DFT results

We ran PET-MAD-S 1.6 (machine-learned potential) on orthorhombic TlPbI3 [Cmcm, #63] and found that its cell volume V is 844.8 Å³ and its number of atoms in the cell is 20.

When trigonal Ge2Sc2S5 [P-3m1, #164] is calculated with LDA, the cell volume V (Z = 1) is 174.3 Å³.

We ran PBEsol on monoclinic Zn4HgS2Te3 [Cm, #8] and found that its cell volume V (20 atoms) is 506.7 Å³ and its volume per atom is 25.34 Å³.

We ran PBEsol on hexagonal Mo4GaGeC2 [P-6m2, #187] and found that its cell volume V is 104.2 Å³ and its number of atoms in the cell is 8.

We ran HSE06 on Co2Ni2GeSi [P4mm] (remark: doubtful) and found that its cell volume V is 72.97 Å³ and its number of formula units Z is 1.

We ran r2SCAN+rVV10 on cubic Hg3CdTe4 [P-43m, #215] and found that its cell volume V is 277.8 Å³, its number of formula units Z is 1 and its volume per atom is 34.72 Å³.

We ran r2SCAN+rVV10 on monoclinic Rb2Hg2PdBr8 [C2/m, #12] and found that its cell volume V is 808.6 Å³ and its number of formula units Z is 2.

We ran MACE-MPA-0 (machine-learned potential) on monoclinic LaScSi2O7 [C2, #5] and found that its cell volume V is 287.4 Å³ and its number of formula units Z is 2.

When tetragonal W2CrReO12 [I4/mmm, #139] is calculated with PET-OMat-S (machine-learned potential), the cell volume V (Z = 2) is 445.5 Å³.

When monoclinic AgZnVO4 [Pc, #7] is calculated with PBEsol, the cell volume V (14 atoms) is 209.6 Å³.

We ran r2SCAN on monoclinic AgZn8 [C2/m, #12] and found that its cell volume V (Z = 2) is 258.7 Å³.

We ran MS1 on cubic AlAs [Pa-3, #205] and found that its cell volume V is 340.4 Å³ and its number of formula units Z is 8.